formula  symmetry  theory  result
zinc blende ZnS  F-43m, No. 216  DFT (PBE)  unit-cell volume 161.0 Å³; number of atoms in the cell 8
ThTiO4  I41/amd  DFT (r2SCAN)  unit-cell volume 357.8 Å³; number of formula units Z 4
trigonal KPtS₆I  P312, No. 149  DFT (PBEsol)  unit-cell volume (9 atoms) 241.9 Å³
rhombohedral Zr₅C₄  R-3m, No. 166  DFT (r2SCAN)  unit-cell volume (hexagonal axes) 393.4 Å³; number of atoms in the cell 27
trigonal Ta₂V₂CN₃  P3m1, No. 156  DFT (PBEsol)  unit-cell volume 77.74 Å³; number of atoms in the cell 8
tetragonal platinous sulfide  -  DFT-LDA  unit-cell volume 71.51 Å³; number of atoms in the cell 4
monoclinic Na₄CaPbIn₂SeS₇  Pm, No. 6  DFT (r2SCAN)  unit-cell volume (16 atoms) 355.5 Å³; volume per atom 22.22 Å³
orthorhombic CuPdBiSe₃  P2₁2₁2₁, No. 19  DFT (PBEsol)  unit-cell volume (24 atoms) 526.7 Å³
tetragonal ErZn₁₂  I4/mmm, No. 139  DFT (r2SCAN)  unit-cell volume 389.2 Å³; number of formula units Z 2; volume per atom 14.97 Å³
hcp elemental iron  P6₃/mmc, No. 194  DFT (PBE)  unit-cell volume 20.42 Å³; number of atoms in the cell 2
tetragonal In₂ScAlO₆  P4/mmm, No. 123  DFT (PBE)  unit-cell volume (10 atoms) 118.8 Å³; volume per atom 11.88 Å³
orthorhombic lanthanum scandium oxide  Pnma, No. 62  r²SCANh  unit-cell volume 265.2 Å³; number of atoms in the cell 20
orthorhombic ordered Ba₁.₅Ca₀.₅NdZn₆  Imm2, No. 44  DFT (r2SCAN)  unit-cell volume 879.5 Å³; number of atoms in the cell 36
monoclinic CaCdCu₄O₆  P2₁/m, No. 11  DFT (r2SCAN)  unit-cell volume (24 atoms) 288.0 Å³
Cd16Zn16TeSe31  Imm2  HSEsol  unit-cell volume (Z = 2) 3222 Å³
MoTi2Cr2N5  R3m  DFT (PBE)  unit-cell volume (hexagonal axes) 281.8 Å³; number of formula units Z 3
Sc2InP  C2/m  HISS  unit-cell volume (8 atoms) 174.6 Å³
MgHg2ZnTe4  R3m  PET-OMAD-S (machine-learned potential)  unit-cell volume (hexagonal axes) 782.5 Å³; number of atoms in the cell 24
MoPt2-type VPt₂  -  MEAM (force field)  unit-cell volume (6 atoms) 86.30 Å³
In2PN  R3m  PET-OMat-S (machine-learned potential)  unit-cell volume (hexagonal axes) 252.4 Å³; number of formula units Z 3
tetragonal In₃AsSb₂  I-4m2, No. 119  DFT (PBE)  unit-cell volume 412.6 Å³; number of formula units Z 2
Rb2Ca2SbBi  P4mm  DFT (PBEsol)  unit-cell volume 243.7 Å³; number of atoms in the cell 6
tetragonal CaMgZn₂Al  I-4m2, No. 119  PET-MAD-S 1.6 (machine-learned potential)  unit-cell volume (10 atoms) 204.7 Å³
monoclinic ordered Ba₀.₅Ca₀.₅AuAg  C2/m, No. 12  DFT (PBEsol)  unit-cell volume (12 atoms) 296.9 Å³; volume per atom 24.74 Å³